Simulation summary

Boltzmann equation in r2SCAN gives orthorhombic BaZn₂As₂ a share of the lattice thermal conductivity that is tunnelling between modes at 300 K by the Boltzmann equation in r2SCAN of 7.35 %, a ratio of the best direction's lattice thermal conductivity to the worst's at 300 K by the Boltzmann equation in r2SCAN of 1.70, a lattice thermal conductivity in its worst direction at 300 K by the Boltzmann equation in r2SCAN of 1.73 W/(m K), a mean width of the phonons, as a share of their frequency, at 300 K by the Boltzmann equation in r2SCAN of 1.93 % and a mean lattice thermal conductivity in r2SCAN at 300 K of 2.2 W/(m K).
DD-RSH-CAM predicts that I vacancy in NdBi2O4I in P4/mmm (remark: 4f levels left out) has a transition level above valence band (+1/0) of 2.45 eV and a transition level below conduction band (+1/0) of 0.00 eV.
DFT-r2SCAN predicts that NiSi2 on BeTe(110) has an interface energy of 1.07 J/m².
DFT-r2SCAN gives CaHfZn2 in P4/mmm a mean Bader basin volume (Ca) of 14.7 Å³, a mean Bader basin volume (Hf) of 17.4 Å³ and a mean Bader basin volume (Zn) of 24.8 Å³.
DFT-r2SCAN gives La2RhGa4Sn2 in I4/mmm a field gradient Vzz (La) of -1.16 ×10²¹ V/m², a field gradient's asymmetry (La) of 0.00, a quadrupole coupling size (La) of 5.78 MHz, a highest NQR line (La) of 1.24 MHz, a field gradient Vzz (Ga) of -2.24 ×10²¹ V/m² and a field gradient's asymmetry (Ga) of 0.85.
DFT-PBEsol predicts that a substitutional silver impurity at the gold site in Zr₂AuAl₂ in C2/m, #12 (1 in 6) has a density of states within about 0.4 eV of the Fermi level of 0.630 states/eV per atom.
DFT-r2SCAN predicts that Sr₂Lu₂O₅ in R-3m, #166 (no spin) has a formation energy of -3.42 eV/atom.
r2SCAN+U predicts that inverse weberite ZnFeF₅·2H₂O (remark: without LO-TO splitting) has a highest zone-center phonon frequency of 3632 cm-1.
DFT-HSE06 predicts that H₄NF in P-43m, #215 (+3% shear strain between [110] and [001]) has a lowest optical phonon at the zone centre (negative if imaginary) of 200.0 cm⁻¹.
DFT-HSE06 gives Ca₃Fe₄V₆O₂₄ in P-1, #2 a sizes of the largest moments within atomic spheres (Fe) of 4.03 μB.
DFT-r2SCAN predicts that ErAcNpO6 in P-31c has a site moments without 4f moments (Np) of 1.02 μB and a site moments without 4f moments (O) of -0.04 μB.
DFT-r2SCAN gives ScTi₃Mn₈ in Cm, #8 a cohesive energy of 3.76 eV/atom.
DFT-r2SCAN gives NbAl₂ in Cmcm, #63 a states at the Fermi level per eV per atom of its element (Nb 4d) of 0.63 and a states at the Fermi level per eV per atom of its element (Al 3p) of 0.10.
r2SCAN+SOC predicts that In3Al2AsSb4 in C2 (remark: doubtful: it includes the strain energy of another functional's geometry) has a formation energy of -0.29 eV/atom.
DFT-r2SCAN predicts that BaSrBiInO₆ in P2₁, #4 has a volume of 14.7 Å³/atom.
DFT-r2SCAN predicts that SrCePt₂As₂ in P-3m1, #164 has a magnetisation of 0.071 T and a spin polarisation at Fermi level of 74 %.